* Sc2InAlN4 (space group No. 25): r²SCAN volume of the conventional unit cell 88.49 Å³, number of formula units Z 1
* Ba2LaNbO6 (space group C2/m): AM05 volume of the conventional unit cell (20 atoms) 321.3 Å³
* Ta2MnB2 (space group No. 127): GGA-PBE volume of the conventional unit cell 112.7 Å³, number of formula units Z 2, volume per atom 11.27 Å³
* LaRuN2 (space group No. 152): MACE-MPA-0 (machine-learned potential) volume of the conventional unit cell 186.3 Å³, number of formula units Z 3
* antiperovskite Sr3PbO (space group No. 221): GGA-PBE volume of the conventional unit cell (Z = 1) 140.9 Å³, volume per atom 28.19 Å³
* LaOsH6 (space group No. 166): GGA-PBEsol volume of the conventional unit cell (hexagonal axes) 211.7 Å³, number of atoms in the cell 24
* HgCd15Zn16Se32 (space group No. 119): HSEsol volume of the conventional unit cell (128 atoms) 3201 Å³
* HgNi3SbO8 (space group No. 166): r2SCAN+U volume of the conventional unit cell (hexagonal axes, 39 atoms) 556.5 Å³, volume per atom 14.27 Å³
* PbGe3Si (space group Imm2): PET-MAD-S 1.6 (machine-learned potential) volume of the conventional unit cell 514.9 Å³, number of formula units Z 4
* ScYAl2O6 (space group No. 155): MACE-MPA-0 (machine-learned potential) volume of the conventional unit cell (hexagonal axes, Z = 3) 300.9 Å³, volume per atom 10.03 Å³
* Rb2K2BeP2 (space group R-3m): LDA volume of the conventional unit cell (hexagonal axes, Z = 3) 661.6 Å³
* TiCrIr6 (space group No. 123): HSE volume of the conventional unit cell (8 atoms) 111.5 Å³